BaLu2Te4 in R-3m, rhombohedral | r2SCAN+rVV10 | magnetic moment: 0.00 μB/formula unit
KSrTiTaN4 in P4/nmm | r2SCAN meta-GGA | magnetic moment: 0.00 μB/formula unit
half-Heusler ErPtBi | PBEsol+SOC (remark: another spin order may be lower) | magnetic moment: 2.55 μB/formula unit
lead metatantalate in P-31m, trigonal | HSE06 hybrid DFT | magnetic moment: 0.00 μB/formula unit
Mn5Se8 in C2/m | RPBE (remark: another spin order may be lower) | magnetic moment: 2.35 μB/formula unit
TaNb2Mn3B3 in Pmma, orthorhombic | DFT (PBE) | magnetic moment: 0.1 μB/formula unit
Ca2TeCl2 in R-3m, rhombohedral | r2SCAN+rVV10 | magnetic moment: 0.00 μB/formula unit
PuTc4As2 in Cmmm, orthorhombic | r2SCAN meta-GGA | magnetic moment: 0.00 μB/formula unit
SrCu2Sb2 in I4/mmm, tetragonal | r2SCAN meta-GGA | magnetic moment: 0.00 μB/formula unit
Gd2NiPt in Fm-3m | r2SCAN meta-GGA | magnetic moment: 0.00 μB/formula unit
MnZr8Si7O32 in C2, monoclinic | PBE0 (remark: the magnetic order is undecided) | magnetic moment: 3.00 μB/formula unit
Pr2Ni2O3N in Fmmm, orthorhombic | HSE06 hybrid DFT (remark: doubtful; another spin order may be lower) | magnetic moment: 3.01 μB/formula unit
PbDy4Te3 in Cmmm, orthorhombic | r2SCAN+rVV10 (remark: 4f moments left out) | magnetic moment: 0.00 μB/formula unit
Bi2Fe2O5 in Cmce, orthorhombic | r2SCAN+U+rVV10 | magnetic moment: 0.00 μB/formula unit
rhenium tetrafluoride in Fdd2, orthorhombic | r2SCAN+rVV10 | magnetic moment: 0.00 μB/formula unit
Heusler Co2FeIn in Fm-3m | DFT (PBEsol) | magnetic moment: 5.09 μB/formula unit
BaMgIn in P4/nmm, tetragonal | r2SCAN meta-GGA | magnetic moment: 0.00 μB/formula unit
CsMnVF6 in Imma, orthorhombic | r2SCAN+U | magnetic moment: 0.00 μB/formula unit
RuIrSn6 in C222_1, orthorhombic | r2SCAN meta-GGA | magnetic moment: 0.00 μB/formula unit
Ca5Au2 in C2/c, monoclinic | r2SCAN+rVV10 | magnetic moment: 0.00 μB/formula unit
KIr2Sb2 in I4/mmm, tetragonal | r2SCAN+rVV10 | magnetic moment: 0.00 μB/formula unit
Ti3TaGa2N2 in P3m1 | r2SCAN meta-GGA | magnetic moment: 0.00 μB/formula unit
barium cobaltite in Cmc2_1, orthorhombic | r2SCAN+U | magnetic moment: 0.00 μB/formula unit
Ag4FeO3 in Cc, monoclinic | PBE+U | magnetic moment: 0.00 μB/formula unit
Cu3Au-type Pt3Zn | DFT (PBE) | magnetic moment: 0.00 μB/formula unit
Cs2KVI6 in Fm-3m | PBEsol+SOC (remark: another spin order may be lower) | magnetic moment: 2.02 μB/formula unit
Ca3Zn2 in P4/mbm, tetragonal | r2SCAN meta-GGA | magnetic moment: 0.00 μB/formula unit
LaMgPdSi2 in I-4m2, tetragonal | r2SCAN+rVV10 | magnetic moment: 0.00 μB/formula unit
monoclinic cupric oxide in C2/c, monoclinic | vdW-DF2 | magnetic moment: 0.00 μB/formula unit
TaMnPt2Sn2 in I-42d | DFT (PBE) | magnetic moment: 4.00 μB/formula unit
MnSi15N32 in R-3, rhombohedral | r2SCAN meta-GGA (remark: the magnetic order is undecided) | magnetic moment: 3.00 μB/formula unit
cubanite (CuFe2S3) in Pnma | r2SCANh (remark: in its own antiferromagnetic order) | magnetic moment: 0.00 μB/formula unit